Computed values

Task: estimate the time-dependent r²SCAN result for MgSi$_{23}$ [Pm$\bar{3}$n].
Answer: energy loss at the strongest EEL peak by time-dependent density functional theory 15.5 eV